Fe₂Ba₃O₈ [C2/m]
functional: hybrid DFT (HSE06)
calculated smallest direct gap: 1.93 eV

BaMgGe [P4/nmm]
functional: DFT (r2SCAN)
bulk modulus B0: 35 GPa

Hf2Ni2Al [Cmmm]
functional: DFT (r2SCAN)
L*: 76
a* value: 3
CIELAB yellow-blue coordinate b*: 1
metric chroma C*ab: 3

In₂Cu₃Sb₄ [P3]
functional: r²SCAN+rVV10
formation energy per atom: -0.05 eV per atom